{"formula": "Sr6Sn2Si", "sg": "P-62m", "xc": "r²SCAN", "states at the Fermi level [per eV per atom]": 0.016}
{"formula": "Ca5Pt2Ag", "sg": "I4/mcm", "xc": "r²SCAN", "states at the Fermi level [per eV per atom]": 0.63}
{"formula": "Au10Zn2Bi", "sg": "Fmmm", "xc": "r²SCAN", "states at the Fermi level [per eV per atom]": 0.31}
{"formula": "H5LaRu", "sg": "No. 11", "xc": "r²SCAN", "states at the Fermi level [per eV per atom]": 0.17}
{"formula": "Fe5Pt", "sg": "No. 123", "xc": "r²SCAN", "states at the Fermi level [per eV per atom]": 0.54}
{"formula": "Sc2BiP", "sg": "R-3m", "xc": "r²SCAN", "states at the Fermi level [per eV per atom]": 0.27}
{"formula": "CuLaNiY", "sg": "No. 38", "xc": "r²SCAN", "states at the Fermi level [per eV per atom]": 0.88}
{"formula": "AlSb2Ti5", "sg": "No. 140", "xc": "r²SCAN", "states at the Fermi level [per eV per atom]": 0.69}
{"formula": "FeNbP", "sg": "No. 62", "xc": "r²SCAN", "states at the Fermi level [per eV per atom]": 0.26}
{"formula": "Pd5SbTi", "sg": "No. 123", "xc": "r²SCAN", "states at the Fermi level [per eV per atom]": 0.35}
{"formula": "Nb12CuSn3", "sg": "Pmmm", "xc": "r²SCAN", "states at the Fermi level [per eV per atom]": 1.23}
{"formula": "Ca3Fe2O7", "sg": "No. 36", "xc": "r2SCAN+U", "states at the Fermi level [per eV per atom]": 0.096}
{"formula": "N6Zr5", "sg": "No. 12", "xc": "r²SCAN", "states at the Fermi level [per eV per atom]": 0.25}
{"formula": "Mg3Fe2Ga", "sg": "Fd-3m", "xc": "r²SCAN", "states at the Fermi level [per eV per atom]": 0.39}
{"formula": "Al3Au4Sc", "sg": "No. 166", "xc": "r²SCAN", "states at the Fermi level [per eV per atom]": 0.39}
{"formula": "DyNiGe", "sg": "Pnma", "xc": "r²SCAN", "states at the Fermi level [per eV per atom]": 0.55}
{"formula": "H5La2Rh2", "sg": "No. 74", "xc": "r²SCAN", "states at the Fermi level [per eV per atom]": 0.34}
{"formula": "Zr2Zn2Ga", "sg": "P4/mbm", "xc": "r²SCAN", "states at the Fermi level [per eV per atom]": 0.50}
{"formula": "BiO6SbSc", "sg": "No. 163", "xc": "r²SCAN", "states at the Fermi level [per eV per atom]": 0.30}
{"formula": "Ca3Cu2In7", "sg": "No. 166", "xc": "r²SCAN", "states at the Fermi level [per eV per atom]": 0.36}
{"formula": "AuCsORb2", "sg": "No. 123", "xc": "r2SCAN+rVV10", "states at the Fermi level [per eV per atom]": 0.14}
{"formula": "ordered Hf0.25Ti0.75As0.5P0.5", "sg": "No. 156", "xc": "r²SCAN", "states at the Fermi level [per eV per atom]": 0.35}
{"formula": "full-Heusler Co2HfSi", "xc": "r²SCAN", "states at the Fermi level [per eV per atom]": 0.17}
{"formula": "AsNSn", "sg": "No. 14", "xc": "r2SCAN+rVV10", "states at the Fermi level [per eV per atom]": 0.16}
{"formula": "Ba2In3Sr2", "sg": "No. 166", "xc": "r²SCAN", "states at the Fermi level [per eV per atom]": 0.49}
{"formula": "InNiSb", "sg": "No. 216", "xc": "r²SCAN", "states at the Fermi level [per eV per atom]": 0.34}
{"formula": "Co2Fe", "sg": "No. 123", "xc": "r²SCAN", "states at the Fermi level [per eV per atom]": 0.72}
{"formula": "La6SbP3S2", "sg": "C2/m", "xc": "r2SCAN+rVV10", "states at the Fermi level [per eV per atom]": 0.32}
{"formula": "Ag4EuSb2", "sg": "No. 166", "xc": "r²SCAN", "states at the Fermi level [per eV per atom]": 0.24}
{"formula": "Ca5In4Pd", "sg": "No. 123", "xc": "r²SCAN", "states at the Fermi level [per eV per atom]": 0.47}
{"formula": "ordered YCu2Ga0.5Al1.5", "sg": "No. 115", "xc": "r²SCAN", "states at the Fermi level [per eV per atom]": 0.45}
{"formula": "Ba2CaO6Ru", "sg": "No. 225", "xc": "r²SCAN", "states at the Fermi level [per eV per atom]": 0.60}